{"formula": "CsEuS2", "sg": "No. 166", "xc": "r²SCAN+rVV10", "calculated band gap in the semiconducting spin channel [eV]": 3.05}
{"formula": "Be2F8KZn", "sg": "No. 148", "xc": "r²SCAN", "calculated band gap in the semiconducting spin channel [eV]": 8.12}
{"formula": "Ca2O4Rh", "sg": "No. 55", "xc": "r²SCAN", "calculated band gap in the semiconducting spin channel [eV]": 1.70}
{"formula": "CrCuO3", "sg": "No. 12", "xc": "r²SCAN+U", "calculated band gap in the semiconducting spin channel [eV]": 3.39}